First-principles data

According to DFT-r2SCAN, cubic Zr-Ta-Nb compound ZrTaNb2 [Fm-3m] has a hull distance of 96 meV/atom, a cohesive energy Ec of 6.53 eV atom⁻¹, an electronic DOS g(EF) of 1.68 per eV per atom, a Sommerfeld constant without mass enhancement of 15.88 mJ/(mol K²), a mass per unit volume of 9.99 g/cm^3 and a formation energy per atom including spin-orbit coupling of 0.091 eV atom⁻¹. According to DFT-r2SCAN, cubic lead technetium oxide PbTcO3 [Fd-3m] has a hull distance of 35 meV/atom, a cohesive energy Ec of 5.00 eV atom⁻¹, an electronic DOS g(EF) of 0.20 per eV per atom, a Sommerfeld constant without mass enhancement of 2.40 mJ/(mol K²), a mass per unit volume of 8.41 g/cm^3 and a formation energy per atom including spin-orbit coupling of -1.430 eV atom⁻¹. At the DFT-r2SCAN level, Pd2Pt5Sb [Pbam] shows a hull distance of 39 meV/atom, a cohesive energy Ec of 5.04 eV atom⁻¹, an electronic DOS g(EF) of 0.78 per eV per atom, a Sommerfeld constant without mass enhancement of 14.64 mJ/(mol K²), a mass per unit volume of 17.27 g/cm^3 and a formation energy per atom including spin-orbit coupling of -0.131 eV atom⁻¹. At the DFT-r2SCAN level, hexagonal Pd6GeAs2 [P-62m] shows a hull distance of 0.0 meV/atom, a cohesive energy Ec of 4.24 eV atom⁻¹, an electronic DOS g(EF) of 0.46 per eV per atom, a Sommerfeld constant without mass enhancement of 9.81 mJ/(mol K²) and a mass per unit volume of 10.34 g/cm^3. According to DFT-r2SCAN, KLi6PtO6 [R-3m] has a hull distance of 0.0 meV/atom, a cohesive energy Ec of 4.04 eV atom⁻¹, an electronic DOS g(EF) of 0.36 per eV per atom, a Sommerfeld constant without mass enhancement of 12.0 mJ/(mol K²), a mass per unit volume of 4.51 g/cm^3 and a formation energy per atom including spin-orbit coupling of -1.695 eV atom⁻¹. According to DFT-r2SCAN, monoclinic Eu(IO3)2 [C2/c] has a hull distance of 69 meV/atom, a cohesive energy Ec of 3.52 eV atom⁻¹, an electronic DOS g(EF) of 0.45 per eV per atom, a Sommerfeld constant without mass enhancement of 9.54 mJ/(mol K²), a mass per unit volume of 5.60 g/cm^3 and a formation energy per atom including spin-orbit coupling of -1.089 eV atom⁻¹. At the DFT-r2SCAN level, tetragonal Co-Ni-Cu compound CoNiCu [P4/nmm] shows a hull distance of 36 meV/atom, a cohesive energy Ec of 4.41 eV atom⁻¹, an electronic DOS g(EF) of 0.65 per eV per atom, a Sommerfeld constant without mass enhancement of 4.59 mJ/(mol K²) and a mass per unit volume of 9.23 g/cm^3. At the DFT-r2SCAN level, rhombohedral Hf-Rh-Zn compound HfRh4Zn3 [R-3m] shows a hull distance of 16 meV/atom, a cohesive energy Ec of 4.76 eV atom⁻¹, an electronic DOS g(EF) of 0.40 per eV per atom, a Sommerfeld constant without mass enhancement of 7.52 mJ/(mol K²), a mass per unit volume of 11.49 g/cm^3 and a formation energy per atom including spin-orbit coupling of -0.693 eV atom⁻¹. According to DFT-r2SCAN, tetragonal V-Ru-Rh compound V4Ru4Rh5 [I4/m] has a hull distance of 87 meV/atom, a cohesive energy Ec of 5.74 eV atom⁻¹, an electronic DOS g(EF) of 0.81 per eV per atom, a Sommerfeld constant without mass enhancement of 24.7 mJ/(mol K²) and a mass per unit volume of 10.63 g/cm^3. According to DFT-r2SCAN, Zr8Pd3Zn [P4/mmm] has a hull distance of 0.0 meV/atom, a cohesive energy Ec of 5.37 eV atom⁻¹, an electronic DOS g(EF) of 0.59 per eV per atom, a Sommerfeld constant without mass enhancement of 16.7 mJ/(mol K²) and a mass per unit volume of 7.68 g/cm^3. At the DFT-r2SCAN level, tetragonal Fe-Pt compound Fe5Pt4 [I4/mmm] shows a hull distance of 74 meV/atom, a cohesive energy Ec of 5.35 eV atom⁻¹, an electronic DOS g(EF) of 0.38 per eV per atom, a Sommerfeld constant without mass enhancement of 8.10 mJ/(mol K²), a mass per unit volume of 14.13 g/cm^3 and a formation energy per atom including spin-orbit coupling of -0.228 eV atom⁻¹. According to DFT-r2SCAN, Ti2Ni5Ir [Pbam] has a hull distance of 6 meV/atom, a cohesive energy Ec of 5.49 eV atom⁻¹, an electronic DOS g(EF) of 0.54 per eV per atom, a Sommerfeld constant without mass enhancement of 10.16 mJ/(mol K²), a mass per unit volume of 10.11 g/cm^3 and a formation energy per atom including spin-orbit coupling of -0.519 eV atom⁻¹.